## ordered TiGe₀.₅Si₁.₅ in C222₁, single rhodium impurity atom
r2SCAN meta-GGA results
ΔH_sol(Rh): -0.80 eV
enthalpy of solution of Rh at saturation: 0.86 eV
ΔV_rel(Rh): -3.7 Å^3